Computed values

Y$_{2}$ScInO$_{6}$ (R-3) was studied in DFT-r2SCAN, where its median energy of the optical transitions equals 8.895 eV. MgHg2ZnTe4 (R3m) (R3m order with 20% unlike pairs) was studied in DFT-r2SCAN, where its computed band gap equals 0.4 eV. Within DFT-PBEsol, a (110) film of InGaAs2 (about 8 Å thick, with P for the outermost As) is found to have an ionization potential of 5.2 eV. Within r²SCAN+U, MnRhTaO$_{6}$ (P4$_{2}$nm) is found to have a bulk modulus of 246 GPa. Within DFT-r2SCAN, NiPtCu (P4/nmm) is found to have a computed band gap of 0.0 eV. Zr$_{3}$TaTe$_{8}$ (R-3m) was studied in r²SCAN+rVV10, where its exfoliation energy equals 19.5 meV/Å², its exfoliation energy equals 86 meV/atom, its exfoliation energy from a better stacking equals 22.8 meV/Å², its layer states at Fermi level equals 0.46 per eV per atom and its layer work function equals 4.82 eV. Within r²SCAN+rVV10, C$_{16}$H$_{18}$O$_{2}$ (Fdd2) is found to have an energy of formation of -0.1 eV per atom. Within r²SCAN+rVV10, TmTb2K3Se6 (C2/m) (remark: 4f levels left out) is found to have an energy above hull of 1 meV/atom and a density of 5.27 g/cm³. Bi$_{5}$SbWO$_{12}$ (P1) ((010) biaxial strain, ε = +1.5%) was studied in DFT-PBEsol (remark: without LO-TO splitting), where its top optical phonon equals 802 cm⁻¹. SnP2Se3S3 (R3) was studied in DFT-HSE06, where its computed band gap equals 1.5 eV. Within DFT-r2SCAN, Zr$_{5}$Fe$_{4}$Ir (P4/mmm) is found to have a density of 8.57 g/cm³. Within r²SCAN with HSE06 band edges, H$_{i}$ in K$_{2}$AgSb$_{3}$O$_{9}$ (Pn-3) (growth conditions most conducive to defect formation) is found to have a formation energy with Fermi level at valence band top (charge +1) of -1.02 eV, a formation energy with Fermi level at valence band top (charge 0) of 1.84 eV and a formation energy with Fermi level at valence band top (charge -1) of 4.71 eV. Hg$_{3}$Zn$_{4}$Se$_{7}$ (R3) was studied in DFT-HSE06, where its volume equals 26 Å³ per atom. Mg$_{2}$Rh$_{3}$Ge$_{2}$ (R3m) was studied in DFT-r2SCAN (remark: metallic, and in good metals electrons carry most of the heat), where its bulk over shear modulus equals 2.49, its longitudinal sound speed equals 5.25 km/s, its transverse sound speed equals 2.69 km/s, its mean sound speed equals 3.01 km/s, its Debye temperature equals 360 K and its minimum lattice thermal conductivity equals 0.95 W/(m K). W$_{3}$Mo (R-3m) was studied in DFT-r2SCAN (remark: metallic, and in good metals electrons carry most of the heat), where its bulk over shear modulus equals 2.03, its longitudinal sound speed equals 5.50 km/s, its transverse sound speed equals 3.00 km/s, its mean sound speed equals 3.34 km/s, its Debye temperature equals 396 K and its minimum lattice thermal conductivity equals 1.0 W/(m K). Within DFT-r2SCAN, SrCaAg$_{2}$ (P4/mmm) is found to have a width of hyperbolic range of 0.00 eV and a mean interband ε2 from 800 to 2500 nm of 5.5. Mn$_{Zn}$ in CdZnSe$_{2}$ (Pmn2$_{1}$) was studied in r²SCAN+rVV10 with HSE06 band edges (remark: further charges may be stable), where its unpaired electrons (charge 0) equals 5. Within DFT-r2SCAN, KAm(SO$_{4}$)$_{2}$ (P-1) is found to have an energy above hull of 9 meV/atom, a cohesive energy of 4.78 eV/atom, a density of 4.90 g/cm³ and a formation energy with spin-orbit coupling of -2.141 eV/atom. LiAg2CeCl8 (P2/m) was studied in r²SCAN+rVV10, where its volume equals 25 Å³ per atom. ScZrAs$_{2}$ (R-3m) was studied in DFT-r2SCAN, where its mean interband ε2 from 800 to 2500 nm equals 8.5. zirconium(IV) nitride (R-3m) was studied in DFT-r2SCAN (remark: without LO-TO splitting), where its top optical phonon equals 683 cm⁻¹. ThCs2I6 (Fm-3m) was studied in MS-B86bl, where its volume equals 59 Å³ per atom. Within DFT-r2SCAN, AgHgBr$_{4}$ (C2/m) is found to have a mean spins with what they induce (Ag) of 0.75 μB. Within DFT-r2SCAN, Ta2MoCo9 (P4/mmm) is found to have a states at Fermi level with spin-orbit coupling of 0.48 per eV per atom.